## Sc2Rh3Sn2 (Cm)
PBEsol results
unit-cell volume (Z = 2): 249.9 Å³

## C15 GdNi₂
MACE-MPA-0 (machine-learned potential) results
unit-cell volume: 374.6 Å³
number of formula units Z: 8
volume per atom: 15.61 Å³